{"formula": "Zn₄Ni₄Sr₃", "sg": "I-43m", "xc": "r2SCAN", "E_f [eV/atom]": -0.20}
{"formula": "Sn₂Rh₃Sc", "sg": "P-3m1", "xc": "r2SCAN", "ωp [eV]": 4.45, "Fermi velocity vF (rms) [×10⁵ m/s]": 4.50, "electrical resistivity times electron MFP [×10⁻¹⁶ Ω m²]": 11.9, "smallest principal plasma frequency [eV]": 3.69, "plasma frequency along the direction where it is highest [eV]": 4.78, "resistivity–mean free path product along the best axis [×10⁻¹⁶ Ω m²]": 10.4}
{"formula": "Ga₁₃Au₉Sr₄", "sg": "P-6m2", "xc": "r2SCAN", "Au 5d electron count per atom (filled states)": 9.6, "EF-referenced center of mass of the occupied Au 5d partial DOS [eV]": -5.27, "Ga 4s electron count per atom (filled states)": 1.3, "EF-referenced center of mass of the occupied Ga 4s partial DOS [eV]": -6.22, "Ga 4p electron count per atom (filled states)": 2.3, "EF-referenced center of mass of the occupied Ga 4p partial DOS [eV]": -3.49}
{"formula": "pyrite-type SiP2", "sg": "Pa-3", "case": "electrons", "xc": "r²SCAN + SOC", "remark": "The undoped crystal's own electrons and holes change the coefficient by 10 μV/K or more up to 10²¹ per cm³ at 300 K, up to 10²¹ at 600 K and up to 10²¹ at 900 K, and the second set's often at heavier doping and lower temperature too. Those values, of which some even have their sign reversed, hang on the overlap, and on giving electrons and holes the same relaxation time. r2SCAN can close a real gap. HSE06 gives these bands no gap", "300 K Seebeck coefficient when doped to 1e+18 carriers per cubic centimeter [μV/K]": 8, "300 K Seebeck coefficient when doped to 1e+19 carriers per cubic centimeter [μV/K]": 8, "300 K Seebeck coefficient when doped to 1e+20 carriers per cubic centimeter [μV/K]": 8, "300 K Seebeck coefficient when doped to 1e+21 carriers per cubic centimeter [μV/K]": 1}
{"formula": "NaSr2CeS4", "sg": "P2/m", "xc": "HSE06", "theoretical smallest valence-to-conduction band separation at the same k-point [eV]": 2.64}
{"formula": "Nb7Sn", "sg": "I4/mmm", "case": "+1.2% biaxial strain in the (110) plane", "xc": "r2SCAN", "perpendicular strain ε⊥ along the (110) normal [%]": -1.383}
{"formula": "half-Heusler BiRhHf", "xc": "r2SCAN", "Bi 6p electron count per atom (filled states)": 3.5, "barycentre of the filled part of the Bi 6p band referenced to the valence band edge Ev [eV]": -3.51}
{"formula": "Au₄AgPdMg₂", "sg": "P4/mmm", "xc": "r2SCAN", "theoretical electronic band gap [eV]": 0.00}
{"formula": "Er₂PmK₃Te₆", "sg": "C2/m", "xc": "HSE06", "remark": "4f levels left out", "theoretical smallest valence-to-conduction band separation at the same k-point [eV]": 2.59, "theoretical fundamental gap including spin–orbit effects [eV]": 1.61, "theoretical SOC-corrected minimum direct gap [eV]": 2.46}
{"formula": "HgMn₂Mg₃S₆", "sg": "P3m1", "xc": "PET-OMat-S (machine-learned potential)", "remark": "not the ground state", "E_f [eV/atom]": -0.91}
{"formula": "CaGeN₂(001) grown on zinc germanium phosphide (100)", "xc": "r²SCAN+rVV10 with HSE06 band edges", "barrier height for holes going from CaGeN₂ to ZnGeP₂ [eV]": -1.30, "barrier height for electrons going from ZnGeP₂ to CaGeN₂ [eV]": 0.85}
{"formula": "GaAuO₂", "sg": "P6₃/mmc", "xc": "r2SCAN", "remark": "may be too low, without LO-TO splitting", "upper limit of the phonon spectrum [1/cm]": 720}
{"formula": "Pm-3m HoHg(110) on R-3m Ca2PI(10-14)", "xc": "r²SCAN+rVV10", "remark": "this method failed a lab check: work of separation", "W_sep [J/m2]": 0.88}
{"formula": "OsNiNa₂O₆", "sg": "P2₁/c", "xc": "r2SCAN", "antiferromagnetic transition temperature [K]": 131, "mean-field ordering temperature [K]": 171, "TCW [K]": -201, "magnon bandwidth [meV]": 50, "highest magnon speed [km s⁻¹]": 33}
{"formula": "4H-niobium diselenide", "sg": "P-6m2", "xc": "optB88-vdW", "density of states within about 0.4 eV of the Fermi energy [states/eV per atom]": 0.757}
{"formula": "CdSbS₂Br", "sg": "C2/m", "xc": "r²SCAN+rVV10", "net magnetic moment μ [Bohr magnetons per atom]": 0.00}
{"formula": "Péligot's salt (KCrO₃Cl)", "case": "hole-type charge carriers", "xc": "r²SCAN + SOC", "remark": "The holes are so heavy that they may hop rather than move in bands, which the calculation assumes", "peak τ-scaled power factor σS²/τ at 300 K [×10¹⁰ W/(m K² s)]": 9.4, "peak τ-scaled power factor σS²/τ at 600 K [×10¹⁰ W/(m K² s)]": 7.8, "peak τ-scaled power factor σS²/τ at 900 K [×10¹⁰ W/(m K² s)]": 6.8}
{"formula": "Cs2Ce2CdS6", "sg": "C2/m", "xc": "r²SCAN+rVV10", "hole effective mass along b [mₑ]": 2.7, "hole mass 4° off the a-axis [mₑ]": 3.6, "hole effective mass at 4 degrees from the direction perpendicular to the ab plane [mₑ]": 18}
{"formula": "BaCuAs2", "sg": "Cmcm", "xc": "r2SCAN", "imaginary part of the interband dielectric function at 0.5 eV": 39, "imaginary part of the interband dielectric function at 0.75 eV": 17, "imaginary part of the interband dielectric function at 1 eV": 7.8, "imaginary part of the interband dielectric function at 1.25 eV": 6.9, "imaginary part of the interband dielectric function at 1.5 eV": 6.5, "imaginary part of the interband dielectric function at 2 eV": 7.7}
{"formula": "Ga₃Ir₂Sr₃", "sg": "Cmcm", "xc": "r2SCAN", "electronic density of states at the Fermi level N(EF) [per eV per atom]": 0.62}
{"formula": "ordered MnSe₀.₅Te₀.₅", "sg": "Pmmn", "case": "(001)-plane biaxial strain: +1%", "xc": "r2SCAN", "remark": "not the ground state", "cell volume per atom [Å³/atom]": 23.2}
{"formula": "MoN₈", "sg": "P4/mcc", "xc": "r2SCAN", "cell volume per atom [Å³/atom]": 18.4}
{"formula": "EuPbF₇", "sg": "P2₁", "xc": "r²SCAN shifted to the HSE06 gap", "threshold energy for direct absorption of 1 per micrometer [eV]": 5.04, "theoretical absorption onset energy minus bandgap [eV]": 0.02, "threshold energy for direct absorption of 10 per micrometer [eV]": 7.46, "direct absorption coefficient at 589 nm [per μm]": 0.00, "photovoltaic efficiency limit of a 0.5 μm film from direct optical transitions [%]": 0.0}
{"formula": "a-Al–N (50 at.% Al and 50 at.% N)", "case": "Ti_Al, mean of the sampled sites, εF = ε_VBM, elemental reference states ω-Ti and fcc Al", "xc": "r2SCAN", "remark": "the same calculation in HSE06 failed its lab check in oxides; a learned potential made the glass", "formation energy of the defect with charge +1 [eV]": -1.20, "formation energy of the defect with charge 0 [eV]": 0.95, "formation energy of the defect with charge -1 [eV]": 3.52}
{"formula": "IrRh₉Ti₂", "sg": "P4/mmm", "xc": "r2SCAN", "DOS at the Fermi level (SOC included) [per eV per atom]": 0.72, "E_coh with spin-orbit coupling [eV/atom]": 5.70}
{"formula": "Sc2FeSn2", "sg": "C2/m", "xc": "r2SCAN", "DOS at the Fermi level (SOC included) [per eV per atom]": 0.49}
{"formula": "barium calcium tungstate", "sg": "C2/m", "case": "calculated at 300 K", "xc": "r2SCAN", "median mean free path of heat carriers [nm]": 1.5, "median group speed of heat-conducting phonon modes [km s⁻¹]": 1.9, "median relaxation time τ of the heat carriers [ps]": 0.82}
{"formula": "InRhLa", "sg": "P-62m", "xc": "r2SCAN", "cell volume per atom [Å³/atom]": 23.2}
{"formula": "Cu3Mo2O9", "sg": "Pnma", "xc": "r²SCAN shifted to the HSE06 gap", "threshold energy for direct absorption of 1 per micrometer [eV]": 3.51, "theoretical absorption onset energy minus bandgap [eV]": 0.07, "threshold energy for direct absorption of 10 per micrometer [eV]": 3.62, "direct absorption coefficient at 589 nm [per μm]": 0.00, "photovoltaic efficiency limit of a 0.5 μm film from direct optical transitions [%]": 1.2}
{"formula": "Ge₂S₃", "sg": "Pnma", "xc": "HSE06", "theoretical smallest valence-to-conduction band separation at the same k-point [eV]": 1.11, "theoretical fundamental gap including spin–orbit effects [eV]": 0.99}
{"formula": "InZnNb₄C₂", "sg": "P-6m2", "xc": "r2SCAN", "ωp [eV]": 3.34, "Fermi velocity vF (rms) [×10⁵ m/s]": 4.02, "electrical resistivity times electron MFP [×10⁻¹⁶ Ω m²]": 19.0, "smallest principal plasma frequency [eV]": 2.79, "plasma frequency along the direction where it is highest [eV]": 3.59, "resistivity–mean free path product along the best axis [×10⁻¹⁶ Ω m²]": 16.4}
{"formula": "Al₅Fe", "sg": "P-62m", "xc": "PBEsol+SOC", "net magnetic moment μ [Bohr magnetons per atom]": 0.00}